{"formula": "Na3Nb2O2(PO4)3", "sg": "No. 9", "xc": "DFT (r2SCAN)", "magnetic moment [μB per formula unit]": 0.00}
{"formula": "Mn3PdF8", "sg": "No. 3", "xc": "r2SCAN+U", "magnetic moment [μB per formula unit]": 3.0}
{"formula": "InGa4Sb5", "sg": "Imm2", "xc": "DFT (r2SCAN)", "total magnetic moment [μB per formula unit]": 0.00}
{"formula": "U2H2Br3Cl", "sg": "No. 156", "xc": "r2SCAN+rVV10", "total magnetic moment [μB per formula unit]": 0.00}